AlB2-type VB2 (P6/mmm, no. 191) / vdW-DF-cx / conventional cell volume: 23.28 Å³ / number of formula units Z: 1
Al4P3Sb (Cm, no. 8) / GFN1-xTB (tight binding) / unit-cell volume: 352.8 Å³ / number of atoms in the cell: 16
Mg3Sn5 (Pmmm, no. 47) / DFT (LDA) / cell volume: 190.0 Å³ / number of atoms in the cell: 8
Mg4HfS6 (C2/m, no. 12) / DFT-r2SCAN / unit-cell volume (22 atoms): 421.5 Å³
InMoF6 (R-3, no. 148) / r²SCAN+U / unit cell volume (hexagonal axes): 345.8 Å³ / number of atoms in the cell: 24 / volume per atom: 14.41 Å³
inverse spinel MgIn2S4 (Imma, no. 74) / DFT-PBE / unit cell volume (Z = 4): 609.3 Å³
Hg4CdTe5 (P2_1, no. 4) / r²SCAN+rVV10 / unit cell volume: 1499 Å³ / number of formula units Z: 4 / volume per atom: 37.47 Å³
SrAcAlGeO6 (F-43m, no. 216) / DFT-HSE06 / conventional cell volume (40 atoms): 448.8 Å³